Calculated properties

We ran r²SCAN+rVV10 with HSE06 band edges on InAs (100) (F-43m) covered by InP (100) (F-43m), fit 4 and found that its VBO (InP − InAs) is -0.38 eV.
We ran r²SCAN+rVV10 with HSE06 band edges on InGaAs2 (100) (P-4m2) [zincblende (110)] covered by SrS (100) (Fm-3m) and found that its VBO (SrS − InGaAs2) is -1.11 eV and its CBO (SrS − InGaAs2) is 1.74 eV.
We ran r²SCAN+rVV10 with HSE06 band edges on Ba2CaWO6 (110) (I4/m) covered by Te (10-10) (P3_121) and found that its VBO (Te − Ba2CaWO6) is 2.95 eV and its CBO (Te − Ba2CaWO6) is -0.88 eV.
We ran r²SCAN+rVV10 with HSE06 band edges on Ta3I7 (001) (Cmce) covered by InSb (100) (F-43m) and found that its VBO (InSb − Ta3I7) is 1.09 eV and its CBO (InSb − Ta3I7) is -0.06 eV.
We ran r²SCAN+rVV10 with HSE06 band edges on InGaN2 (010) (Pmc2_1) [wurtzite (10-10)] covered by BiTaO4 (010) (Pnna) and found that its VBO (BiTaO4 − InGaN2) is -1.27 eV and its CBO (BiTaO4 − InGaN2) is 1.35 eV.
When TiO2 (101) (P4_2/mnm) covered by LaAlO3 (0001) (R-3c) is calculated with r²SCAN+rVV10 with HSE06 band edges, the VBO (LaAlO3 − TiO2) is -0.629 eV and the CBO (LaAlO3 − TiO2) is 1.24 eV.
When Na2Te (111) (Fm-3m) covered by KCl (100) (Fm-3m) is calculated with r²SCAN+rVV10 with HSE06 band edges, the VBO (KCl − Na2Te) is -3.12 eV and the CBO (KCl − Na2Te) is 0.752 eV.
When Cu3TaS4 (110) (P-43m) covered by CuAlSe2 (110) (I-42d) is calculated with r²SCAN+rVV10 with HSE06 band edges, the VBO (CuAlSe2 − Cu3TaS4) is 0.0860 eV and the CBO (CuAlSe2 − Cu3TaS4) is -0.451 eV.
We ran r²SCAN+rVV10 with HSE06 band edges on Cmcm InPO4(011) on Fm-3m PbTe(100) and found that its VBO (InPO4 − PbTe) is -3.13 eV.
We ran r²SCAN+rVV10 with HSE06 band edges on FeGa3 (111) (P4_2/mnm) covered by Bi2Te3 (0001) (R-3m) and found that its VBO (Bi2Te3 − FeGa3) is 0.207 eV and its CBO (Bi2Te3 − FeGa3) is -0.452 eV.
When Ge2ON2 (110) (Cmc2_1) covered by BN (110) (F-43m) is calculated with r²SCAN+rVV10 with HSE06 band edges, the VBO (BN − Ge2ON2) is 0.0720 eV and the CBO (BN − Ge2ON2) is 1.41 eV.
When P42/mnm FeGa3(001) on Fd-3m Si(100) is calculated with r²SCAN+rVV10 with HSE06 band edges, the VBO (FeGa3 − Si) is -0.17 eV and the CBO (FeGa3 − Si) is -0.37 eV.
We ran r²SCAN+rVV10 with HSE06 band edges on Ag3AsS3 (11-20) (R3c) covered by LiI (100) (Fm-3m) and found that its VBO (LiI − Ag3AsS3) is -0.921 eV and its CBO (LiI − Ag3AsS3) is 2.27 eV.
When RbO (011) (Immm) covered by Al2O3 (0001) (R-3c) is calculated with r²SCAN+rVV10 with HSE06 band edges, the VBO (Al2O3 − RbO) is -2.39 eV and the CBO (Al2O3 − RbO) is 2.31 eV.
We ran r²SCAN+rVV10 with HSE06 band edges on Ag2BaSnS4 (001) (I222) covered by Ca2V2O7 (101) (P-1) and found that its VBO (Ca2V2O7 − Ag2BaSnS4) is -3.27 eV and its CBO (Ca2V2O7 − Ag2BaSnS4) is -0.0835 eV.
When Ca4P2O (001) (I4/mmm) covered by Cu2CdSiTe4 (001) (I-42m) is calculated with r²SCAN+rVV10 with HSE06 band edges, the VBO (Cu2CdSiTe4 − Ca4P2O) is 0.13 eV and the CBO (Cu2CdSiTe4 − Ca4P2O) is -0.76 eV.
When AlGaAs2 (001) (P-4m2) [zincblende (100)] covered by BaMoO4 (001) (I4_1/a) is calculated with r²SCAN+rVV10 with HSE06 band edges, the VBO (BaMoO4 − AlGaAs2) is -4.35 eV and the CBO (BaMoO4 − AlGaAs2) is -0.573 eV.
We ran r²SCAN+rVV10 with HSE06 band edges on SrO (100) (Fm-3m) covered by GaSb (110) (F-43m) and found that its VBO (GaSb − SrO) is 2.23 eV and its CBO (GaSb − SrO) is -1.93 eV.
When GaSb (110) (F-43m) covered by RbHoO2 (10-14) (R-3m) is calculated with r²SCAN+rVV10 with HSE06 band edges (remark: 4f levels left out), the VBO (RbHoO2 − GaSb) is -2.36 eV and the CBO (RbHoO2 − GaSb) is 2.09 eV.
When SrMg2N2 (0001) (P-3m1) covered by Ba2NF (0001) (R-3m) is calculated with r²SCAN+rVV10 with HSE06 band edges, the VBO (Ba2NF − SrMg2N2) is 0.08 eV and the CBO (Ba2NF − SrMg2N2) is -1.03 eV.
We ran r²SCAN+rVV10 with HSE06 band edges on Fe2O3 (10-11) (R-3c) covered by SrSi6N8 (100) (Imm2) and found that its VBO (SrSi6N8 − Fe2O3) is 0.739 eV and its CBO (SrSi6N8 − Fe2O3) is 1.74 eV.
When HgCdO2 (11-1) (C2/m) covered by LaCuO2 (01-12) (R-3m) is calculated with r²SCAN+rVV10 with HSE06 band edges, the VBO (LaCuO2 − HgCdO2) is 0.73 eV and the CBO (LaCuO2 − HgCdO2) is 2.69 eV.
When ScAlN2 (100) (Pmc2_1) [wurtzite (11-20)] covered by SrMg2Sb2 (10-11) (P-3m1) is calculated with r²SCAN+rVV10 with HSE06 band edges, the VBO (SrMg2Sb2 − ScAlN2) is 0.66 eV and the CBO (SrMg2Sb2 − ScAlN2) is -2.26 eV.
We ran r²SCAN+rVV10 with HSE06 band edges on Pa-3 SrN2O6(100) on F-43m GaAs(100) and found that its VBO (SrN2O6 − GaAs) is -4.58 eV and its CBO (SrN2O6 − GaAs) is -0.11 eV.
We ran r²SCAN+rVV10 with HSE06 band edges on F-43m AlAs(110) on I4/mmm Ba2ZnN2(001) and found that its VBO (AlAs − Ba2ZnN2) is -1.07 eV and its CBO (AlAs − Ba2ZnN2) is -0.273 eV.
We ran r²SCAN+rVV10 with HSE06 band edges on GaS (0001) (P6_3/mmc) covered by MoSe2 (0001) (P6_3/mmc) and found that its VBO (MoSe2 − GaS) is 0.91 eV and its CBO (MoSe2 − GaS) is 0.03 eV.
When Ge (110) (Fd-3m) covered by BaSnO3 (100) (Pm-3m), fit 4 is calculated with r²SCAN+rVV10 with HSE06 band edges, the VBO (BaSnO3 − Ge) is -3.01 eV and the CBO (BaSnO3 − Ge) is -1.10 eV.
We ran r²SCAN+rVV10 with HSE06 band edges on BiVO4 (110) (C2/c) covered by RbLaO2 (0001) (R-3m) and found that its VBO (RbLaO2 − BiVO4) is 2.22 eV and its CBO (RbLaO2 − BiVO4) is 3.83 eV.
When P21/c XeF3(010) on F-43m CdSe(100) is calculated with r²SCAN+rVV10 with HSE06 band edges, the VBO (XeF3 − CdSe) is -2.76 eV and the CBO (XeF3 − CdSe) is 0.08 eV.
When P21/c Pb2O3(100) on Pnma CaTiO3(001) is calculated with r²SCAN+rVV10 with HSE06 band edges, the VBO (Pb2O3 − CaTiO3) is 1.43 eV and the CBO (Pb2O3 − CaTiO3) is -0.506 eV.
We ran r²SCAN+rVV10 with HSE06 band edges on ZnAl2Se4 (100) (I-4) covered by SrCu2O2 (101) (I4_1/amd) and found that its VBO (SrCu2O2 − ZnAl2Se4) is 1.55 eV and its CBO (SrCu2O2 − ZnAl2Se4) is 1.41 eV.
When MgAl2O4 (110) (Fd-3m) covered by ZnAl2O4 (110) (Fd-3m) is calculated with r²SCAN+rVV10 with HSE06 band edges, the VBO (ZnAl2O4 − MgAl2O4) is 0.510 eV and the CBO (ZnAl2O4 − MgAl2O4) is -0.721 eV.